Computed values

orthorhombic Co₅Pb in Cmmm; BEEF-vdW; conventional cell volume (Z = 2) 157.3 Å³; volume per atom 13.11 Å³
Pb2SSe in R-3m; r²SCAN; conventional cell volume (hexagonal axes) 336.5 Å³; number of formula units Z 3